Simulation summary

With SevenNet-0 (machine-learned potential), we obtain for ZrPtAl (space group P6₃/mmc) (remark: without LO-TO splitting) an ω_max(Γ) of 314 1/cm.